Simulation summary

trigonal Mg1 Se6 Zn5 (space group P3m1) / r²SCAN / density: 4.899 g cm⁻³ / average nearest-neighbor distance ⟨d_NN⟩: 2.460 Å / length of lattice vector a: 4.034 Å / cell length c: 19.84 Å / mean Se-site bond distance (CN = 4): 2.474 Å
BaCa7Sn4Se16 (space group C2/m) / HSEsol / density: 4.41 g cm⁻³
tetragonal Co1 Cu2 Pd3 (space group P4/mmm) / r²SCAN / density: 10.5 g cm⁻³
Ag6SeS2 (space group C2/m) / r²SCAN (remark: elastically unstable) / density: 6.22 g cm⁻³